Simulation summary

At the GFN1-xTB (tight binding) level, Ag7Cu (space group Fmmm) shows a B_0 of 109 GPa.
According to MACE-MPA-0 (machine-learned potential), MnCoPd2Fe8 (space group I4mm) has a B_0 of 148 GPa.